Computed values

Q: What does PET-MAD-S 1.6 (machine-learned potential) give for intermetallic ZrAgZn (P-62m)?
A: The volume is 18.2 Å³/atom.

Q: What does DFT-HSE06 give for Mg on B's site next to a vacancy of N in BN (F-43m) (remark: shallow levels aren't counted)?
A: The highest stable charge is 2 e and the lowest stable charge is -2 e.

Q: What does DFT-r2SCAN give for intermetallic MgIn4Bi (Cmcm)?
A: The colour CIELAB (L*) is 93, the colour CIELAB (a*) is 0.00, the colour CIELAB (b*) is 0.00 and the colour CIELAB (C*) is 1.

Q: What does r2SCAN+rVV10 give for Y2MgTe4 (yttrium magnesium telluride) (C2/m)?
A: The energy above hull is 14 meV/atom, the cohesive energy is 4.41 eV/atom, the density is 5.28 g/cm³ and the formation energy with spin-orbit coupling is -1.474 eV/atom.

Task: estimate the DFT-HSE06 result for Sc2TiVO6 (scandium titanium vanadium oxide) (R3).
Answer: calculated band gap 1.92 eV

Q: What does CHGNet 0.3.0+D3(BJ) (machine-learned potential) give for Cd3Hg2S5 (Imm2)?
A: The volume is 25.6 Å³/atom.

Q: What does DFT-r2SCAN give for intermetallic AgCd2 (Fm-3m)?
A: The net moment is 0.00 μB/atom.

Q: What does r2SCAN+U give for LaFeTeO6 (P-31c)?
A: The elastic constant (C11) is 249 GPa, the elastic constant (C12) is 123 GPa, the elastic constant (C13) is 93.6 GPa, the elastic constant (C33) is 175 GPa, the elastic constant (C44) is 59.0 GPa and the elastic constant (C15) is 24.9 GPa.

Task: estimate the r2SCAN+rVV10 result for GaGeSb (R-3m).
Answer: shear modulus 35.7 GPa, Young's modulus 89.0 GPa, Poisson ratio 0.25, density 5.50 g/cm³, hydrostatic bulk modulus 58.5 GPa and universal anisotropy index 0.21

Task: estimate the DFT-PBEsol result for the (110) intermetallic WRh8 surface (I4/mmm) (11.4 Å thick film).
Answer: work function 4.96 eV

Q: What does r2SCAN+rVV10 give for P63/mmc Co(10-10) on P63/mmc Os(0001)?
A: The work of separation is 4.96 J/m², the shortest distance across is 2.43 Å and the contact potential is -0.656 eV.

Q: What does DFT-r2SCAN give for K4AgAu3C8 (Fmmm)?
A: The calculated band gap is 2.30 eV.